AgVO3 (R-3)
functional: LDA
unit cell volume (hexagonal axes): 336.6 Å³
number of atoms in the cell: 30
volume per atom: 11.22 Å³

Sc2Au (Pnma, #62)
functional: PBEsol
unit cell volume: 248.0 Å³
number of atoms in the cell: 12

Cs2Cm2O5 (Pbam, #55)
functional: r2SCAN
unit cell volume (18 atoms): 367.6 Å³

Si2SSe3 (C2, #5)
functional: PBEsol
unit cell volume (12 atoms): 294.5 Å³

AlSiCN (P3m1, #156)
functional: r2SCAN
unit cell volume (Z = 2): 83.12 Å³

BaGe2P2 (P42mc)
functional: r2SCAN
unit cell volume: 501.0 Å³
number of atoms in the cell: 20

Sr2ZrO4 (Pbam)
functional: HSE06
unit cell volume: 208.8 Å³
number of atoms in the cell: 14

dimanganese nitride (P6_3/mmc, #194)
functional: PBEsol
unit cell volume: 50.84 Å³
number of atoms in the cell: 6

Cu3AuGaAl3O8 (R-3m, #166)
functional: r2SCAN
unit cell volume (hexagonal axes, 48 atoms): 499.7 Å³
volume per atom: 10.41 Å³

Rb2Ca2O3 (P2_1/c, #14)
functional: r2SCAN
unit cell volume (14 atoms): 289.7 Å³

MgLa2TiO6 (R-3, #148)
functional: r2SCAN
unit cell volume (hexagonal axes, 30 atoms): 363.9 Å³

Mg3Ag4In (R-3m, #166)
functional: r2SCAN+rVV10
unit cell volume (hexagonal axes, Z = 3): 434.4 Å³

NiPtZn2 (P4/mmm, #123)
functional: r2SCAN
unit cell volume (Z = 1): 51.92 Å³

PdNi5Al6 (C2/m, #12)
functional: PBEsol
unit cell volume (24 atoms): 291.6 Å³
volume per atom: 12.15 Å³

Ta2As (Pnnm, #58)
functional: r2SCAN
unit cell volume: 611.3 Å³
number of formula units Z: 12

Mo3Cr5 (P4/mmm, #123)
functional: HSE06
unit cell volume (8 atoms): 102.7 Å³
volume per atom: 12.83 Å³